Simulation summary

DFT-r2SCAN predicts that hexagonal YZnGe (space group P6₃/mmc, hexagonal) (remark: metallic, and in good metals electrons carry most of the heat) has an electronic contribution to the thermal conductivity at room temperature (Wiedemann–Franz law) of 24 W m-1 K-1, a ratio of bulk to shear moduli (K/G) of 1.38, a longitudinal sound velocity of 5.18 km s⁻¹, a transverse wave speed cT of 3.15 km s⁻¹, an average elastic wave velocity vm of 3.48 km s⁻¹, a Debye temperature TD of 380 K and a κ_min of 0.86 W m-1 K-1.
r2SCAN+rVV10 gives tetragonal MgCdBe₂Te₄ (space group I4̄, tetragonal) a formation energy per atom of -0.59 eV per atom.
r2SCAN+rVV10 gives P63/mmc Ti(0001) on Fm-3m NiO(100) a shortest interfacial contact distance of 1.96 angstrom.
PBEsol + spin-orbit coupling gives rhombohedral ordered Hf₀.₅Zr₀.₅C (space group R3̄m, rhombohedral) a bulk resistivity at room temperature of 15.0 μΩ-cm.
DFT-r2SCAN gives Zr2Ti3VO2 (space group Imm2) (-2.4% uniaxial strain along [010]) a softest optical mode frequency at q = 0 (negative if unstable) of 148.0 cm^-1.
r2SCAN+rVV10 predicts that monoclinic C₄H₇KO₆ (space group Cc, monoclinic) has a shear modulus of 12.1 GPa, an E-modulus of 31.9 GPa, a Poisson's ratio of 0.32, a density of 1.83 g/cm^3, a bulk modulus under hydrostatic loading of 25.9 GPa and a universal anisotropy factor AU of 2.9.
r2SCAN+rVV10 with HSE06 band edges gives CaF₂(110) on top of HfSe₃(001) a ΔEv (CaF₂ relative to HfSe₃) of -3.13 eV and a ΔEc (CaF₂ relative to HfSe₃) of 5.54 eV.
r2SCAN+U predicts that monoclinic Ag₃UI₂Cl₆ (space group C2/m, monoclinic) has an electron density-of-states effective mass of 12 m₀, a NC (300 K) of 1.1e+21 per cm³, an energy difference from the first conduction band to the next with the same spin of 0.00 eV, an energy separation to the opposite-spin conduction band minimum of 0.50 eV, an effective mass of a hole (m*h) of 1.6 m₀ and an effective hole mass for density of states calculations of 1.5 m₀.